According to HSE06, stannite CdCu$_{2}$SiTe$_{4}$ (-1% uniaxial strain along [100]) (remark: without LO-TO splitting) has a highest zone-center phonon of 369 cm-1. At the MACE-MPA-0+D3(BJ) (machine-learned potential) level, As$_{2}$O$_{2}$S$_{2}$Se [C2/c] shows a shear modulus (Hill average) of 16.41 GPa, a Young's modulus (Hill average) of 41.15 GPa and a Poisson's ratio (Hill average) of 0.254. According to r2SCAN, C$_{3}$N$_{6}$Sc$_{2}$ [C2/m] has a nearest neighbours (C–N) of 1.20 Å and a nearest neighbours (Sc–N) of 2.19 Å. According to r2SCAN+rVV10, As$_{2}$BaSn$_{2}$ [R$\bar{3}$m] (remark: metallic, and in good metals electrons carry most of the heat) has a bulk over shear modulus of 1.41, a longitudinal sound speed of 3.85 km/s, a transverse sound speed of 2.33 km/s, a mean sound speed of 2.57 km/s, a Debye temperature of 249 K and a minimum lattice thermal conductivity of 0.50 W/(m K). According to r2SCAN, Rh4PdPt5 [P4/mmm] has a calculated band gap of 0.0 eV. At the r2SCAN+U level, gamma-FeLiO$_{2}$ (at 300 K) shows a lattice thermal conductivity (a) of 8.1 W/(m K), a lattice thermal conductivity (b) of 8.1 W/(m K) and a lattice thermal conductivity (c) of 6.6 W/(m K). At the r2SCAN level, O$_{8}$Pd$_{3}$Sn [Pmn2$_{1}$] shows a lattice thermal conductivity in its best direction at 300 K by the Boltzmann equation in r2SCAN of 56.34 W/(m K). According to PBEsol, ordered Fe$_{3}$Al$_{0.5}$Ga$_{0.5}$ [Amm2] has a volume of 12 Å³/atom. According to r2SCAN+rVV10, a random alloy of Cu0.125Ag0.875AlTe2 [I-42d] has a mean nearest neighbour distances (Cu–Te) of 2.60 Å and a mean nearest neighbour distances (Ag–Te) of 2.77 Å. At the r2SCAN+rVV10 level, C2/m Ni$_{3}$Sn$_{4}$(100)/P$\bar{3}$m1 PtSe$_{2}$(0001) shows a work of separation of 1.24 J/m², a shortest distance across of 2.21 Å and a contact potential of -0.746 eV. At the r2SCAN level, AgCa$_{2}$F$_{6}$ [P4$_{2}$/mnm] shows a magnetic moment of 0.0 μB/atom. According to r2SCAN+rVV10, GdHfF7 [P21] has a calculated band gap of 6.6 eV. According to HSE06 + SOC, free holes in ClHSc [R$\bar{3}$m] has a Seebeck coefficient at 300 K (doping 1e+18 per cm³) of -29 μV/K, a Seebeck coefficient at 300 K (doping 1e+19 per cm³) of -29 μV/K, a Seebeck coefficient at 300 K (doping 1e+20 per cm³) of -27 μV/K and a Seebeck coefficient at 300 K (doping 1e+21 per cm³) of 11 μV/K. At the r2SCAN with HSE06 band edges level, F incorporated on the O sublattice ($\mathrm{F_{O}}$) in O$_{3}$Sr$_{2}$Zn [Pnma] (site 4c at 0.17 0.25 0.77, in the growth that favours it most) (remark: further charges may be stable) shows a formation energy with Fermi level in mid gap of -0.08 eV. According to r2SCAN+rVV10, K2Te2 [P-62m] has a hole mass (in the ab plane) of 2.1 m_e and a hole mass (along c) of 0.63 m_e. According to r2SCAN+rVV10, K$_{2}$MgTe$_{6}$U$_{2}$ [C2/m] has a quadrupole coupling size (Mg) of 0.601 MHz and a highest NQR line (Mg) of 0.175 MHz. At the r2SCAN level, CuGeSr$_{2}$ [P2$_{1}$/m] shows an elastic constant (C44) of 21.1 GPa, an elastic constant (C55) of 18.0 GPa, an elastic constant (C66) of 20.5 GPa, an elastic constant (C15) of 11.2 GPa, an elastic constant (C25) of -1.4 GPa and an elastic constant (C35) of -0.4 GPa. At the r2SCAN with HSE06 band edges level, Zr incorporated on the Tb sublattice ($\mathrm{Zr_{Tb}}$) in BO$_{9}$Tb$_{3}$W [P6$_{3}$] (in the growth that favours it most) (remark: further charges may be stable) shows a formation energy with Fermi level at valence band top (charge +1) of -3.04 eV, a formation energy with Fermi level at valence band top (charge 0) of 0.91 eV and a formation energy with Fermi level at valence band top (charge -1) of 6.39 eV. According to HSE06, the vacancy-vacancy pair ($\mathrm{Vac_{O}}$–$\mathrm{Vac_{O}}$) in alpha-quartz O$_{2}$Si (remark: at or just beyond a band edge in HSE06) has a transition level above valence band (-1/-2) of 7.91 eV and a transition level below conduction band (-1/-2) of -0.13 eV. According to r2SCAN+rVV10, BaCeCuTe3 [Cmcm] has a sizes of spin moments (with spin-orbit coupling, Ce) of 1.03 μB. According to r2SCAN+rVV10 shifted to the HSE06 gap, BaPbSe2 [Pmm2] has a refractive index at long wavelengths of 2.95, an electronic permittivity of 8.71, a refractive index at 589 nm of 3.78, a birefringence at long wavelengths of 0.188, a birefringence at 589 nm of 0.745 and an onset of direct absorption at 1 per μm of 1.73 eV. According to r2SCAN with HSE06 band edges, the Si self-interstitial ($\mathrm{Si_{i}}$) in monoclinic La$_{2}$O$_{5}$Si (remark: further charges may be stable) has a transition level above valence band (+4/+2) of 3.53 eV, a transition level below conduction band (+4/+2) of 2.70 eV, a transition level above valence band (+2/0) of 4.04 eV, a transition level below conduction band (+2/0) of 2.20 eV, a transition level above valence band (0/-2) of 4.29 eV and a transition level below conduction band (0/-2) of 1.95 eV. At the r2SCAN + SOC level, n-type conduction in CaS$_{3}$Sr$_{2}$ [P$\bar{3}$m1] shows a highest power factor over relaxation time (300 K) of 11 ×10¹⁰ W/(m K² s), a highest power factor over relaxation time (600 K) of 30 ×10¹⁰ W/(m K² s) and a highest power factor over relaxation time (900 K) of 53 ×10¹⁰ W/(m K² s). According to r2SCAN, In$_{4}$MnS$_{8}$Sn [R3m] has an elastic constant (C11) of 105 GPa, an elastic constant (C12) of 45.6 GPa, an elastic constant (C13) of 40.8 GPa, an elastic constant (C33) of 84.5 GPa, an elastic constant (C44) of 18.9 GPa and an elastic constant (C14) of 5.9 GPa.